First-principles data

Task: estimate the r2SCAN+rVV10 with HSE06 band edges result for ML WSe2/Nb2CS2 (remark: this method failed a lab check: a barrier's change between two contacts, against spectra).
Answer: electron injection barrier 1.84 eV and hole injection barrier -0.091 eV

Task: estimate the r2SCAN+rVV10 with HSE06 band edges result for ML WSi2N4/graphite (remark: this method failed a lab check: a barrier's change between two contacts, against spectra).
Answer: electron injection barrier 1.597 eV and hole injection barrier 1.097 eV

Q: What does r2SCAN+rVV10 with HSE06 band edges give for ML GeSe/Co(10-10) (remark: the sheet didn't stay whole; this method failed a lab check: a barrier's change between two contacts, against spectra)?
A: The electron injection barrier is 1.04 eV and the hole injection barrier is 0.830 eV.

Q: What does r2SCAN+rVV10 with HSE06 band edges give for M'-type GdTaO4(11-1) contacted by cubic TiC(100) (remark: this method failed a lab check: a barrier's change between two metals on one substrate; 4f levels left out)?
A: The electron injection barrier is 1.93 eV and the hole injection barrier is 3.67 eV.

Task: estimate the r2SCAN with hybrid band edges result for an a-Er0.7Zn0.3O1.35/Si gate stack (remark: a learned potential made the glass; this method failed its lab check; 4f levels left out).
Answer: conduction band step from the semiconductor to the insulator 0.82 eV and valence band step from the insulator to the semiconductor 2.91 eV

Q: What does r2SCAN+rVV10 with HSE06 band edges give for Ti(0001)/fluorite-structured SrF2(111)?
A: The electron injection barrier is 1.82 eV.

Q: What does r2SCAN+rVV10 with HSE06 band edges give for Mo(110)/orthorhombic perovskite-structured YAlO3(001)?
A: The electron injection barrier is 3.03 eV.

Task: estimate the r2SCAN with HSE06 band edges result for ZnS(110) with an AuGa2 overlayer (remark: this method failed a lab check: a barrier's change between two contacts on one III–V crystal; this method failed a lab check: a barrier's change between two nitrides or other such compounds on Si or Ge).
Answer: electron injection barrier 1.31 eV and hole injection barrier 2.05 eV

Q: What does r2SCAN+rVV10 with HSE06 band edges give for cubic Y2Ti2O7(100) contacted by tetragonal Ir3Si(001) (remark: this method failed a lab check: a barrier's change between two metals on one substrate)?
A: The electron injection barrier is 1.68 eV and the hole injection barrier is 2.82 eV.

Task: estimate the r2SCAN with HSE06 band edges result for ZnSe(001) with a Zr overlayer (remark: this method failed a lab check: a barrier's change between two contacts on one III–V crystal; this method failed a lab check: a barrier's change between two nitrides or other such compounds on Si or Ge).
Answer: electron injection barrier 1.22 eV and hole injection barrier 1.07 eV

Q: What does r2SCAN+rVV10 with HSE06 band edges give for ML WSe2/Y(0001) (remark: this method failed a lab check: a barrier's change between two contacts, against spectra)?
A: The electron injection barrier is 0.847 eV and the hole injection barrier is 0.903 eV.

Q: What does r2SCAN with HSE06 band edges give for GaP(110) with a Eu overlayer (remark: this method failed a lab check: a barrier's change between two contacts on one III–V crystal; this method failed a lab check: a barrier's change between two nitrides or other such compounds on Si or Ge)?
A: The electron injection barrier is 1.20 eV and the hole injection barrier is 1.03 eV.

Q: What does r2SCAN+rVV10 with HSE06 band edges give for P21/c MoO2(010) on F-43m AlP(110) (remark: this method failed a lab check: a barrier's change between two metals on one substrate)?
A: The electron injection barrier is 0.865 eV and the hole injection barrier is 1.40 eV.

Q: What does r2SCAN+rVV10 with HSE06 band edges give for orthorhombic AlTaO4(010) contacted by trigonal PtSe2(0001) (remark: this method failed a lab check: a barrier's change between two metals on one substrate)?
A: The electron injection barrier is 2.72 eV and the hole injection barrier is 2.27 eV.

Task: estimate the r2SCAN with HSE06 band edges result for NbRh3 on AlGaN2(0001) (remark: this method failed its lab check).
Answer: electron injection barrier 2.48 eV and hole injection barrier 1.70 eV

Task: estimate the r2SCAN with HSE06 band edges result for AlN(10-10) with a RuO2 overlayer (remark: this method failed its lab check).
Answer: electron injection barrier 3.04 eV and hole injection barrier 2.57 eV